DFT results

Within r2SCAN meta-GGA, In6HfMg5 [Immm] is found to have a real permittivity ε′ at 633 nm of -15 and an imaginary dielectric function ε2(633 nm) of 28.
Within r2SCAN+U, Co4Ag3SrO12 [Im-3] is found to have an Ag 4d orbital occupancy per atom of 9.1, a silver 4d band centre (filled states only, Fermi level at zero) of -4.05 eV, a Co 3d orbital occupancy per atom of 7.0, a cobalt 3d band centre (filled states only, Fermi level at zero) of -3.59 eV, an O 2p orbital occupancy per atom of 5.0 and an oxygen 2p band centre (filled states only, Fermi level at zero) of -3.26 eV.
Within r2SCAN meta-GGA, NiY2C4 [Ibam] is found to have an interband ε2 averaged over 800–2500 nm of 20.
Within r2SCAN meta-GGA, Zr2AlC [R-3m] is found to have an incompressibility of 127 GPa.
Within DFT (PBEsol), Bi2Se3 [P21/m] (-4.5% biaxial strain in the (100) plane) is found to have a ΔE vs. the undeformed cell of 24.47 meV per atom and an average in-plane normal stress (+ tensile, − compressive) of -2.814 GPa.
Within r2SCAN+rVV10, C2/m TaSb2(10-1)/Fm-3m Rb2S(111) (remark: this method failed a lab check: work of separation) is found to have a separation work of 0.38 J/m^2.
Within r2SCAN meta-GGA, TaScP2 [R3m] is found to have a calculated Eg (with SOC) of 0.00 eV.
U2CeCs2Se6 [C2/m] was studied in r2SCAN+rVV10, where its Cs 5p orbital occupancy per atom equals 6.0, its occupied Cs 5p band centre relative to the VBM equals -9.48 eV, its Ce 5d orbital occupancy per atom equals 1.7, its Ce 4f orbital occupancy per atom equals 1.2, its occupied Ce 4f band centre relative to the VBM equals -0.34 eV and its U 6d orbital occupancy per atom equals 2.1.
MnTbSi [Pnma] was studied in r2SCAN meta-GGA, where its rigidity modulus equals 57.0 GPa, its Young's modulus equals 140 GPa, its Poisson's ratio equals 0.22, its ρ equals 6.96 g/cm^3, its K equals 82.9 GPa and its Ranganathan–Ostoja-Starzewski anisotropy index equals 0.64.
CrNa2Cl4 [P21/c] was studied in r2SCAN+U shifted to the HSE06 gap, where its refractive index (589 nm, 38° from c) equals 1.66, its refractive index for 589 nm light polarised parallel to the b-axis equals 1.70 and its refractive index for 589 nm light polarised at an angle of 41° to the a-axis equals 1.71.
Magnesium-site nickel in VMg2N3 [Cmc21] (in the growth that favours it most) was studied in r2SCAN with HSE06 band edges (remark: further charges may be stable), where its ΔEf(q = +4) with the Fermi energy at the VBM equals 1.72 eV, its ΔEf(q = +3) with the Fermi energy at the VBM equals 1.46 eV, its ΔEf(q = +2) with the Fermi energy at the VBM equals 0.76 eV, its ΔEf(q = +1) with the Fermi energy at the VBM equals 0.89 eV, its ΔEf(q = 0) with the Fermi energy at the VBM equals 2.01 eV and its ΔEf(q = -1) with the Fermi energy at the VBM equals 4.50 eV.
Within r2SCAN with HSE06's shift, amorphous (HfO2)0.92(SiO2)0.08 (remark: a learned potential made the glass) is found to have a calculated Tauc gap of 5.565 eV and a n(633 nm) of 2.050.